DFT results

SnAl2SrS6 (C2/c) was studied in r2SCAN+rVV10 shifted to the HSE06 gap, where its calculated blueshift of the absorption onset from the bandgap equals 0.19 eV, its optical absorption edge at 10 μm⁻¹ (direct transitions only) equals 2.72 eV, its α_dir(589 nm) equals 1.4 per μm and its ideal solar cell efficiency η (thickness L = 0.5 μm, direct absorption) equals 21.9 %. Al4Y10Ge11 (C2/m) was studied in r²SCAN, where its free-carrier plasma frequency equals 3.32 eV, its Fermi-surface rms average of v_F equals 4.54 ×10⁵ m/s, its figure of merit ρ_0λ equals 21.9 ×10⁻¹⁶ Ω m², its minimum plasma frequency equals 2.40 eV, its maximum Drude plasma frequency equals 4.09 eV and its product of bulk resistivity and mean free path (ρ_0λ) along the optimal axis equals 16.1 ×10⁻¹⁶ Ω m². Within PBEsol on HSE06 bands, electron carriers in chalcopyrite AlCuS2 is found to have an energy of the highest-frequency phonon mode of 61 meV. An electron trapped by its own lattice distortion in o-Zr3N4 was studied in r²SCAN (remark: no self-trapped carrier was found), where its polaron self-trapping energy equals 0.00 eV. Within r2SCAN+rVV10, CuLaBaTe3 (Pnma) is found to have a m_e* of 0.55 m_e. Sc2Fe2O7 (Fd-3m) was studied in r2SCAN+U, where its mean Bader basin volume V_Bader of Fe equals 6.8 Å³, its mean Bader basin volume V_Bader of Sc equals 8.6 Å³ and its mean Bader basin volume V_Bader of O equals 11.9 Å³. Within HSE06, an interstitial hydrogen atom paired with an interstitial hydrogen atom in wurtzite AlN (P6_3mc) is found to have a metastable E(-/2-) - E_VBM of 2.87 eV and a metastable E_CBM - E(-/2-) of 2.73 eV. Within r²SCAN, a neutral vacancy on the titanium sublattice in AlTi2N (P6_3/mmc) (in the titanium-rich limit) is found to have an unrelaxed formation energy E_f of 4.05 eV and a net moment change of 0.0 μ_B. Within r²SCAN, Al11RuCa (C2/m) is found to have a perceptual lightness L* of 86, a CIELAB a* of 1, a CIELAB b* (+ yellow, − blue) of 0.00 and a C* (CIELAB color) of 1. TiNb2Bi (Cmcm) was studied in r²SCAN, where its abs(m_spin) on Ti (SOC) equals 0.84 μ_B. corundum-type Ga2O3(11−20) with a Rh(111) overlayer was studied in r2SCAN+rVV10 with HSE06 band edges, where its n-type Schottky barrier height equals 1.30 eV. Within WC, PbZn2SrTe4 (P2/m) is found to have a volume per atom of 28.3 Å³ per atom.